- Tl4SiS4 [Cc]: DFT-PBE density 5.93 g cm⁻³, decomposition energy ΔE_d (compound minus competing phases) -23 meV per atom, E_coh 3.30 eV per atom [expt.: Tl4SiS4 (monoclinic): density 6.59 g/cm³ (calculated from lattice parameters, X-ray)]
- BaAg₂TiSe₄ [Cc, monoclinic]: DFT-r2SCAN density 5.03 g cm⁻³, decomposition energy ΔE_d (compound minus competing phases) 21 meV per atom, E_coh 3.95 eV per atom
- ScZr2OsCu2 [P-3m1]: DFT-r2SCAN density 8.76 g cm⁻³, decomposition energy ΔE_d (compound minus competing phases) 6 meV per atom, E_coh 5.57 eV per atom, density of states at the Fermi level 0.66 per eV per atom
- Ge₂TeCl₂ [P3̄m1, trigonal]: r²SCAN+rVV10 density 4.41 g cm⁻³, decomposition energy ΔE_d (compound minus competing phases) 123 meV per atom, E_coh 3.13 eV per atom